| formula | symmetry | case | method | remark | surface energy [J/m²] |
|---|---|---|---|---|---|
| MoMnC | Pmn21 | (012) surface | r2SCAN | - | 2.28 |
| Ba₂IrB (barium iridium boride) | Cmcm | (010) surface plane | r2SCAN+rVV10 | - | 0.21 |
| MoIr5Al4 | P4/mmm | (101) surface, 8.6 Å film | r2SCAN | - | 2.93 |
| Sr₆YAl(BO₃)₆ | R3̄ | (145̄0) surface plane | r2SCAN | - | 1.16 |
| CaMgPt₂Si₂ (calcium magnesium platinum silicide) | P3̄m1 | (0001) surface plane, top layer half a layer of Ca, then PtSi | r2SCAN | - | 1.17 |
| intermetallic BaCa₂Au₂ | I4/mmm | (100) surface plane, 9.6 Å film | HSE06 | doubtful: it includes the strain energy of another functional's geometry | 0.46 |
| zinc chromate | Cmcm | (111) surface plane, no spin | r2SCAN | - | 0.54 |
| La₄InSb₂ (lanthanum indium antimonide) | I4̄2d | (312) surface plane | r2SCAN+rVV10 | - | 1.02 |
| Ba₅Nb₂O₁₀ (barium niobium oxide) | Cmc2₁ | (010) surface plane, top layer half a layer of Ba, then half a layer of Ba and O | r2SCAN | - | 0.75 |
| pyrochlore sodium antimonate | - | (111) surface plane | r2SCAN | may be polar | 1.76 |
| intermetallic Nb₈Re | I4/mmm | (310) surface plane | r2SCAN | - | 2.60 |
| intermetallic Re₂Al | I4/mmm | (107) surface plane | r2SCAN | - | 3.12 |